| Crystal | Space group | Case | Functional | Remark | E<sub>sol</sub> at the solubility limit [eV] | ΔV [Å³ per solute atom] |
|---|---|---|---|---|---|---|
| FeB-type titanium monosilicide | Pnma | dilute P solute | r2SCAN | it replaces Si | 0.51 | -2.4 |